NbGa3 (Pm-3m) | r2SCAN | volume of the conventional unit cell (Z = 1): 63.48 Å³
cubic perovskite strontium metasilicate | optPBE-vdW | volume of the conventional unit cell (5 atoms): 50.73 Å³
CdN4H8Cl2 (No. 12) | r2SCAN | volume of the conventional unit cell: 308.9 Å³ | number of formula units Z: 2
AlGa2N3 (No. 71) | PBEsol | volume of the conventional unit cell: 108.6 Å³ | number of formula units Z: 2 | volume per atom: 9.049 Å³
CaCs2S2 (No. 72) | PET-OMat-S (machine-learned potential) | volume of the conventional unit cell (20 atoms): 778.3 Å³
Zn4AuAgNi6 (No. 139) | r2SCAN | volume of the conventional unit cell: 295.2 Å³ | number of atoms in the cell: 24 | volume per atom: 12.30 Å³
AlSc2Si3 (No. 38) | PBEsol | volume of the conventional unit cell: 196.8 Å³ | number of formula units Z: 2
SnTiZrS6 (No. 146) | HSE06+D3 | volume of the conventional unit cell (hexagonal axes, 27 atoms): 598.7 Å³
HfAl4C4 (P-3m1) | r2SCAN | volume of the conventional unit cell (Z = 1): 105.1 Å³
ScAgMgTe3 (No. 8) | MS0 | volume of the conventional unit cell (Z = 2): 406.7 Å³
Tl2CaBr4 (No. 12) | r2SCAN | volume of the conventional unit cell: 485.5 Å³ | number of atoms in the cell: 14 | volume per atom: 34.68 Å³
Ba2WS4Cl2 (C2) | r²SCAN+rVV10 | volume of the conventional unit cell: 551.0 Å³ | number of formula units Z: 2